Simulation summary

Formula & Symmetry & System & Theory & Remark & Result \\
\hline
Cu$_{2}$Se$_{2}$SnTe$_{2}$Zn & C2 & - & r2SCAN+rVV10 & - & bulk modulus B 60 GPa \\
Cd2Mg4S3Se3 & P3m1 & - & PET-MAD-S 1.6+D3(BJ) (machine-learned potential) & - & ΔE$_{f}$ -1.32 eV per atom \\
PtSeTe & P-3m1 & - & HSE06+D3(BJ) & - & calculated bandgap energy 0.00 eV \\
ordered MoSe$_{0.5}$S$_{1.5}$ & P$\bar{6}$m2 & S vacancy (VS), on the 2g position, fractional coordinates 0, 0, 0.31 & r2SCAN+rVV10 with HSE06 band edges & - & no-phonon line energy for hole trapping by the defect in charge state -1 0.88 eV; relaxation energy for hole capture in charge state -1 0.06 eV; photoluminescence peak energy for radiative recombination of a valence-band hole with the defect in charge state -1 0.82 eV; emission linewidth at 300 K for hole capture by the -1 charge state 0.13 eV \\
Mo$_{2}$Ni$_{3}$Pt$_{3}$ & R$\bar{3}$m & SL with (m, n) = (1, 1) & PBEsol+SOC & doubtful & largest local spin magnetic moment μ$_{spin}$ 0.664 μB \\
In$_{2}$O$_{5}$SeSr$_{3}$ & P4/mmm & at the lattice parameters of Ba$_{3}$In$_{2}$O$_{5}$Se & r²SCAN & without LO-TO splitting & highest phonon wavenumber at q = 0 (without LO–TO splitting) 654 cm-1 \\
Bi$_{2}$La$_{4}$O$_{9}$ & P1 & Cl at the O position (ClO), Wyckoff position 1a (0.17, 0.6, 0.58) & r2SCAN with HSE06 band edges & - & transition level ε(+/-) measured from the VBM 2.31 eV; transition level ε(+/-) measured down from the CBM 1.30 eV \\
GeLaPd & I4$_{1}$md & - & r²SCAN & - & size of the Pd NMR quadrupolar coupling C$_{Q}$ 251 MHz; highest NQR transition frequency for Pd 75.1 MHz; Ge-site V$_{zz}$ 1.75 ×10²¹ V/m²; asymmetry parameter of the electric field gradient at Ge 0.01; size of the Ge NMR quadrupolar coupling C$_{Q}$ 8.28 MHz; highest NQR transition frequency for Ge 1.38 MHz \\
Rb2CeSb2O6 & C2/m & - & r2SCAN + SOC & - & SOC-induced valence-band spin splitting 0.00 meV; valence-band spin-splitting coefficient α 0.00 eV Å; SOC-induced conduction-band spin splitting 0.00 meV; linear spin-splitting coefficient of the conduction band 0.00 eV Å \\
BaN$_{8}$OSi$_{6}$ & Imm2 & N-on-Si antisite defect (NSi), at (0.2, 0.34, 0.97), Wyckoff 8e, for the growth condition that minimizes the defect's E$_{f}$ & r2SCAN with HSE06 band edges & further charges may be stable & formation energy for E$_{F}$ in the middle of the band gap 7.38 eV \\
AgAu & R$\bar{3}$m & - & EAM (force field) & - & bulk modulus B 138 GPa \\
melt-quenched amorphous Ta$_{2}$O$_{5}$–Nb$_{2}$O$_{5}$–TiO$_{2}$ (53.7 mol% Ta$_{2}$O$_{5}$, 31.5 mol% Nb$_{2}$O$_{5}$, 14.8 mol% TiO$_{2}$) & - & - & r2SCAN with HSE06's shift & a learned potential made the glass & calculated optical band gap E$_{g}$ from the Tauc plot 4.265 eV; n at 633 nm 2.133 \\
C$_{6}$H$_{8}$N$_{2}$O$_{6}$ & P$\bar{1}$ & - & r2SCAN+rVV10 & - & hydrostatic pressure coefficient of the energy gap -65.3 meV/GPa; calculated hydrostatic deformation potential of the gap (dE_g/dlnV) 1.05 eV; calculated volume deformation potential of the minimum direct band gap 0.92 eV; bulk modulus B 16.1 GPa \\
Ba$_{2}$LaSe$_{5}$Zn & Cmc2$_{1}$ & - & r2SCAN+rVV10 shifted to the HSE06 gap & - & refractive index at 589 nm for light polarized along a 2.41; refractive index at 589 nm for light polarized along b 3.47; refractive index along the c axis at 589 nm 2.40 \\
Ag$_{8}$MgSn$_{2}$ & C2/m & - & r²SCAN & - & optical absorption per unit volume of a small spherical particle in water between 400 and 700 nm 14 μm²/μm³; optical absorption per unit volume of a small spherical particle in water between 700 and 1350 nm 2.9 μm²/μm³ \\
LaPt$_{2}$Sr & Amm2 & (011) slab, outermost layer a half layer of La, subsurface Sr and, on the other side, outermost layer a half layer of La, subsurface Pt & r²SCAN & - & mean specific surface energy 1.05 J m⁻²; directionally averaged mean tensile surface stress f 0.5 N/m \\
film of B2 HoRh (110) on trirutile magnesium tantalate (101) & - & - & r2SCAN+rVV10 & - & minimum distance across the interface d$_{min}$ 2.19 angstrom; interfacial dipole -0.0740 eV \\
Sc$_{2}$Si$_{4}$Ti$_{3}$ & P2$_{1}$/c & - & r²SCAN & - & CIELAB lightness L* 74; CIELAB a* (+ red, − green) 0.00; CIELAB b* 2; CIELAB chroma C* 2 \\
Cu$_{3}$Ga$_{4}$InLa$_{2}$ & P$\bar{4}$m2 & - & r²SCAN & - & Ga 4p electron count per atom (filled states) 2.3; centroid of the occupied Ga 4p PDOS (E$_{F}$ = 0) -2.52 eV \\
AgNaPuSe$_{3}$ & Cmcm & - & HSE06 & - & calculated bandgap energy 0.87 eV \\
rhombohedral Fe$_{17}$Y$_{2}$ & - & - & r²SCAN & - & normalized volume derivative of the magnetic moment, (V/M)(dM/dV) 0.54; bulk modulus B 140 GPa \\
Ge$_{3}$La$_{2}$MnNi$_{4}$ & P$\bar{4}$m2 & - & r²SCAN & - & size of the Mn NMR quadrupolar coupling C$_{Q}$ 32.7 MHz; highest NQR transition frequency for Mn 9.81 MHz \\
Cl$_{6}$MnSrTl$_{2}$ & R$\bar{3}$ & - & r2SCAN+U+rVV10 & - & conduction-band effective mass 0.86 m_0 \\
GaIr$_{7}$ & Fm$\bar{3}$m & Zn at the Ga position (ZnGa), 1 out of 4 & GGA-PBEsol & - & substitution energy E$_{sub}$ 0.39 eV \\